DFT results

Compound, Symmetry, Method, Isochoric specific heat at 298 K [J/(g K)]
La4N2Te2S, C2/m, r2SCAN+rVV10, 0.235
Ba3NiO4, R-3, r2SCAN+U, 0.333
BaSbF5, Pbcm, r2SCAN, 0.438
BaVF6, P-1, r2SCAN+U, 0.556
tetragonal scheelite bismuth vanadate, I41/a, r2SCAN, 0.356
CoMnO4, Pmc21, r2SCAN+U+rVV10, 0.571
BaY2F8 (BYF), C2/m, r2SCAN, 0.513
ScIn2AlO6, R3, r2SCAN, 0.473
MnSc2Se4, C2/m, r2SCAN, 0.359
MgVO3, Pnma, r2SCAN+U, 0.756
YSc(BO3)2, R-3, r2SCAN, 0.633
Ba4SnP4, P42/nmc, r2SCAN+rVV10, 0.270
NaZr2(AsO4)3 (sodium zirconium arsenate), R-3c, r2SCAN, 0.531
BaZnB2O5, C2, r2SCAN, 0.479
RbPbIO6, P6322, r2SCAN, 0.335
CaCuTeF, P4/nmm, r2SCAN, 0.377